Simulation summary

r²SCAN+D4 gives hcp holmium a cell volume V of 62.86 Å³, a number of atoms in the cell of 2 and a volume per atom of 31.43 Å³.
PBE+U gives monoclinic CsNa₇Fe₂O₆ (C2/m, No. 12) a unit-cell volume (32 atoms) of 544.0 Å³ and a volume per atom of 17.00 Å³.
r2SCAN gives tetragonal CsLi₂BP₂ (I4/mmm, No. 139) a unit cell volume (12 atoms) of 269.3 Å³ and a volume per atom of 22.44 Å³.
r2SCAN predicts that tetragonal Mn₄Ni₁₅Pd (P4/mmm, No. 123) has a volume of the conventional unit cell of 226.0 Å³ and a number of atoms in the cell of 20.
PBE+D3(BJ) gives orthorhombic HfZrSi₂O₈ (Amm2, No. 38) a conventional cell volume of 266.5 Å³ and a number of formula units Z of 2.
PBE gives orthorhombic WRhB (Pnma, No. 62) a conventional cell volume (12 atoms) of 141.7 Å³.
PBEsol predicts that monoclinic La₅LuSb₆ (C2/m, No. 12) has a cell volume of 779.4 Å³, a number of formula units Z of 2 and a volume per atom of 32.47 Å³.
LDA predicts that cubic Zn₃Bi₂ (Pn3̄m, No. 224) has a unit cell volume of 259.0 Å³ and a number of formula units Z of 2.
PET-OMat-S+D3(BJ) (machine-learned potential) gives tetragonal silver tetrafluoroaurate (I4/mcm, No. 140) a conventional cell volume of 362.1 Å³ and a number of atoms in the cell of 24.
LDA predicts that A15 Zr₃Sn (Pm3̄n, No. 223) has a unit-cell volume (8 atoms) of 168.5 Å³ and a volume per atom of 21.06 Å³.
PET-OMAD-S (machine-learned potential) predicts that LaCu2Sn2 (P4/nmm) has a unit cell volume (Z = 2) of 207.9 Å³.
r²SCAN+U gives orthorhombic Ti₂SiO₆ (Fdd2, No. 43) a unit cell volume (72 atoms) of 816.5 Å³ and a volume per atom of 11.34 Å³.